First-principles data

BaCaMnSe3 (space group Cmcm)
functional: r²SCAN+rVV10
hole mass (along b): 2.1 m_e
hole mass (along c): 2.5 m_e
hole mass (along a): 13 m_e

Ba7H12Br2 (space group P-6)
functional: DFT-r2SCAN
hole mass (in the ab plane): 13 m_e
hole mass (along c): 1.1 m_e

Rb2CaMgSb2 (space group P-4m2)
functional: r²SCAN+rVV10
hole mass (in the ab plane): 1.2 m_e
hole mass (along c): 10 m_e

KGdHgTe3 (space group Cmcm)
functional: r²SCAN+rVV10
hole mass (along a): 0.20 m_e
hole mass (along c): 1.4 m_e
hole mass (along b): 1.8 m_e

C12H8Ag2N4 (space group C2/c)
functional: r²SCAN+rVV10
hole mass (at 5° from [101]): 2.2 m_e
hole mass (along b): 3.1 m_e
hole mass (at 7° from [10−1]): 5.0 m_e

TiNb2O7 (space group Cm)
functional: DFT-r2SCAN
hole mass (along b): 4.5 m_e

Cs3ScSe3 (space group C2/m)
functional: r²SCAN+rVV10
hole mass (at 5° from [10−1]): 1.9 m_e
hole mass (at 10° from [101]): 2.6 m_e
hole mass (along b): 18 m_e

RbTlInCl3 (space group C2/m)
functional: r²SCAN+rVV10
hole mass (at 11° from [10−1]): 0.53 m_e
hole mass (at 24° from [101]): 1.4 m_e
hole mass (along b): 1.8 m_e

DyWO4Br (space group P-1)
functional: DFT-r2SCAN
hole mass (along a): 0.39 m_e

Mg2InMoO6 (space group P1)
functional: r²SCAN+U
hole mass (at 12° from the normal to the ac plane): 5.0 m_e
hole mass (at 26° from [11−1]): 16 m_e
hole mass (at 7° from c): 20 m_e

Hg3HfTe2F6 (space group P-3m1)
functional: r²SCAN+rVV10
hole mass (in the ab plane): 2.4 m_e
hole mass (along c): 0.76 m_e

C22H18N4O2 (space group P-1)
functional: r²SCAN+rVV10
hole mass (at 24° from [1−11]): 16 m_e
hole mass (at 8° from [11−1]): 44 m_e

Ba2NbWN5 (space group Cmc21)
functional: DFT-r2SCAN
hole mass (along c): 1.6 m_e
hole mass (along a): 2.2 m_e
hole mass (along b): 4.3 m_e

KAgTiF6 (space group P312)
functional: DFT-r2SCAN
hole mass (in the ab plane): 32 m_e

AgAl(SeO3)2 (space group Pna21)
functional: DFT-r2SCAN
hole mass (along b): 3.0 m_e
hole mass (along c): 3.6 m_e
hole mass (along a): 5.2 m_e

C10H20Cl3NbO2 (space group P-1)
functional: r²SCAN+rVV10
hole mass (at 25° from [1−10]): 18 m_e
hole mass (at 24° from [110]): 45 m_e